First-principles data

AlB2-type scandium diboride (P6/mmm), face: (0 0 1) / r2SCAN meta-GGA / surface energy of the lowest termination of (001) 2.58 J/m² / work function of the lowest termination of (001) 4.01 eV